Calculated properties

Within MACE-MPA-0 (machine-learned potential), AuPt₄ (I4/m) is found to have an E_form of 0.06 eV/atom.
LaMnRh₂Y (Pmmn) was studied in PBEsol, where its E_form equals -0.47 eV/atom.